tetragonal AlHf2Pd2 in P4/mbm by r²SCAN -> perceptual lightness L* 79, a* value 3, CIELAB yellow-blue coordinate b* 1, CIELAB chroma 3
hexagonal AlN3Y4 in P63/mmc by r²SCAN -> perceptual lightness L* 61, a* value 4, CIELAB yellow-blue coordinate b* 2, CIELAB chroma 5
Ca2CuAu4Ga3 in P-4m2 by r²SCAN -> perceptual lightness L* 86, a* value -1, CIELAB yellow-blue coordinate b* 5, CIELAB chroma 5
Sc5GaAl2 in I4/mcm by r²SCAN -> perceptual lightness L* 74, a* value 1, CIELAB yellow-blue coordinate b* 3, CIELAB chroma 3
tetragonal In5LaZn in P4/mmm by r²SCAN -> perceptual lightness L* 88, a* value 0.00, CIELAB yellow-blue coordinate b* 6, CIELAB chroma 6
orthorhombic Ge5Ho2Rh3 in Ibam by r²SCAN -> perceptual lightness L* 72, a* value 0.00, CIELAB yellow-blue coordinate b* 0.00, CIELAB chroma 0.00
Sc4Ru3Sn in R-3m by r²SCAN -> perceptual lightness L* 72, a* value 2, CIELAB yellow-blue coordinate b* 1, CIELAB chroma 2
orthorhombic Au5Cu6Ga in Cmmm by r²SCAN -> perceptual lightness L* 85, a* value 5, CIELAB yellow-blue coordinate b* 13, CIELAB chroma 14
cubic SrTl3 in Pm-3m by r²SCAN -> perceptual lightness L* 94, a* value 0.00, CIELAB yellow-blue coordinate b* 5, CIELAB chroma 5
orthorhombic MoTi3Zn2 in Cmmm by r²SCAN -> perceptual lightness L* 78, a* value 1, CIELAB yellow-blue coordinate b* -1, CIELAB chroma 2
tetragonal Ag2AsBaGe in I4mm by r²SCAN -> perceptual lightness L* 70, a* value -1, CIELAB yellow-blue coordinate b* 0.00, CIELAB chroma 1
tetragonal CoNdSi in P4/nmm by r²SCAN -> perceptual lightness L* 75, a* value -5, CIELAB yellow-blue coordinate b* 10, CIELAB chroma 11
monoclinic GeSb2Se3Y6 in C2/m by r2SCAN+rVV10 -> perceptual lightness L* 63, a* value 2, CIELAB yellow-blue coordinate b* -3, CIELAB chroma 4
tetragonal Fe3Pd in P4/mmm by r²SCAN -> perceptual lightness L* 79, a* value 1, CIELAB yellow-blue coordinate b* -1, CIELAB chroma 1
orthorhombic Ag2IrMg3 in Cmmm by r²SCAN -> perceptual lightness L* 83, a* value 5, CIELAB yellow-blue coordinate b* 6, CIELAB chroma 7
hexagonal Al3AuGe2Y3 in P-62m by r²SCAN -> perceptual lightness L* 77, a* value 1, CIELAB yellow-blue coordinate b* -4, CIELAB chroma 4